When CuZnV2O6 in C2 is calculated with r2SCAN+U (remark: the magnetic order is undecided), the largest atomic moment is 0.81 μB and the magnetisation is 0.11 T.